DFT results

phonons alone in r2SCAN, at 300 K gives Mg2RhPdIn2 (space group P-4m2) (spin-orbit: if heavy) a phonon-limited resistivity at 300 K in r2SCAN, with any correction for spin-orbit coupling of 8.49 μΩ cm and a mean free path of electrons at 300 K in r2SCAN, with any correction for spin-orbit coupling of 16.4 nm. phonons alone in r2SCAN, at 300 K predicts that tetragonal Na₄ScAs (space group P4/nmm, #129) (spin-orbit: if heavy) has a phonon-limited resistivity at 300 K in r2SCAN, with any correction for spin-orbit coupling of 13.93 μΩ cm and a mean free path of electrons at 300 K in r2SCAN, with any correction for spin-orbit coupling of 16.7 nm.